Calculated properties

Bi1 Cs1 O6 W1 (Pnma) by DFT-r2SCAN => volume of the unit cell (Z = 4) 592.6 Å³
GaRe2O6 (P42/mnm) by DFT-PBEsol => conventional cell volume (18 atoms) 186.1 Å³, volume per atom 10.34 Å³
scrutinyite-type SnO$_2$ by optB88-vdW => cell volume V 151.5 Å³, number of atoms in the cell 12
MgBCH (Pca21) by DFT-r2SCAN => volume of the conventional unit cell (16 atoms) 153.1 Å³, volume per atom 9.570 Å³
Cs1 F2 H1 (C2/m) by WC => unit cell volume (8 atoms) 180.1 Å³, volume per atom 22.52 Å³
LaLuBr2F4 (R3m) by r2SCAN+D3 => cell volume (hexagonal axes) 445.0 Å³, number of formula units Z 3
B4 O7 Sr1 (Pmn2$_1$) by vdW-DF3-opt2 => unit cell volume 201.6 Å³, number of formula units Z 2, volume per atom 8.400 Å³
Ba1 C1 O1 Ti1 (P3m1) by SevenNet-0 (machine-learned potential) (remark: doubtful: it relaxed to a cell whose proportions differ from the given one's by over 8%) => cell volume V (4 atoms) 74.17 Å³
O6 Sn1 Sr2 Ti1 (P4/mmm) by revPBE => conventional cell volume (Z = 1) 134.2 Å³
Na3TaO4 (C2/m) by DFT (LDA) => unit-cell volume 180.8 Å³, number of formula units Z 2
Bi2 Ca1 Mg2 N6 Zn1 (P1) by DFT-r2SCAN => cell volume 181.6 Å³, number of atoms in the cell 12, volume per atom 15.13 Å³
Hg3 Mg1 Se1 Te3 (R3m) by DFT (LDA) => cell volume (hexagonal axes) 768.9 Å³, number of formula units Z 3, volume per atom 32.04 Å³